Calculated properties

According to GW (G0W0 from r²SCAN), BaAu2O4 in I4_1/a has a calculated direct band gap of 3.19 eV, a quasiparticle residue at the top of the valence band of 0.74, a quasi-particle pole strength at the conduction band bottom of 0.76, a calculated band gap including spin-orbit coupling of 3.08 eV and a calculated minimum vertical band gap in the presence of SOC of 3.08 eV.
At the HSE level, Ta2Se9 in P-1 shows a calculated direct band gap of 1.27 eV, a calculated band gap including spin-orbit coupling of 1.20 eV and a calculated minimum vertical band gap in the presence of SOC of 1.26 eV.
At the HSE level, C19H13BrO in P-1 shows a calculated direct band gap of 3.04 eV and a calculated band gap including spin-orbit coupling of 2.99 eV.
At the HSE level, KCmTe4 in P4/nbm shows a calculated direct band gap of 0.97 eV and a calculated band gap including spin-orbit coupling of 0.71 eV.
At the HSE level, CsTlHgS2 in P2/c shows a calculated direct band gap of 2.00 eV, a calculated band gap including spin-orbit coupling of 1.94 eV and a calculated minimum vertical band gap in the presence of SOC of 1.94 eV.
At the HSE level, Ge3Ir2Te3 in R-3 shows a calculated direct band gap of 0.89 eV.
At the HSE level, Nb3VO8 in Cm shows a calculated direct band gap of 0.48 eV.
According to HSE, HfSe2S in P2_1/m has a calculated direct band gap of 1.28 eV, a calculated band gap including spin-orbit coupling of 1.03 eV and a calculated minimum vertical band gap in the presence of SOC of 1.22 eV.
According to HSE, LiCrP2Se6 in C2 has a calculated direct band gap of 2.26 eV.
At the HSE level, ScNiAs in F-43m shows a calculated direct band gap of 1.63 eV and a calculated band gap including spin-orbit coupling of 0.68 eV.
According to LC-ωPBE, CsTa3O6(SeO3)2 in P-3m1 (on the r2SCAN structure) has a calculated direct band gap of 9.66 eV.
At the HSE level, SmOCl in P4/nmm (remark: 4f levels left out) shows a calculated direct band gap of 6.20 eV.
According to HSE, Sr3WO6 in P2_1/c has a calculated direct band gap of 4.74 eV and a calculated band gap including spin-orbit coupling of 4.50 eV.
At the HSE level, NaLa2PaO6 in R3 shows a calculated direct band gap of 5.42 eV, a calculated band gap including spin-orbit coupling of 5.16 eV and a calculated minimum vertical band gap in the presence of SOC of 5.19 eV.
According to GW (G0W0 from r²SCAN), MnGeO3 ilmenite has a calculated direct band gap of 3.74 eV, a calculated band gap including spin-orbit coupling of 3.62 eV, a quasiparticle residue at the top of the valence band of 0.75 and a quasi-particle pole strength at the conduction band bottom of 0.83.
At the r²SCAN+rVV10 level, C15H21BrO in P2_1 shows a calculated direct band gap of 4.21 eV.
According to r²SCAN+rVV10, Sr4SbBr5 in Immm has a calculated direct band gap of 1.67 eV and a calculated band gap including spin-orbit coupling of 1.59 eV.
According to HSE, Ga2Te2S in Imm2 has a calculated direct band gap of 2.43 eV, a calculated band gap including spin-orbit coupling of 2.02 eV and a calculated minimum vertical band gap in the presence of SOC of 2.22 eV.
At the HSE level, CaScO(BO3) in Pnma shows a calculated direct band gap of 6.19 eV and a calculated band gap including spin-orbit coupling of 6.19 eV.
At the HSE level, Rb2AgAlSb2 in Ibam shows a calculated direct band gap of 0.84 eV, a calculated band gap including spin-orbit coupling of 0.68 eV and a calculated minimum vertical band gap in the presence of SOC of 0.70 eV.
According to r²SCAN+rVV10, GdPuH2I4 in P-6m2 has a calculated direct band gap of 0.67 eV.
According to HSE, Fe2CH4S3 in Cmcm has a calculated direct band gap of 2.12 eV.
According to HSE, Cs2WO4 in C2/m has a calculated direct band gap of 6.37 eV, a calculated band gap including spin-orbit coupling of 6.31 eV and a calculated minimum vertical band gap in the presence of SOC of 6.36 eV.
According to HSE, Li2MgGeBr6 in R3 has a calculated direct band gap of 4.26 eV and a calculated band gap including spin-orbit coupling of 4.06 eV.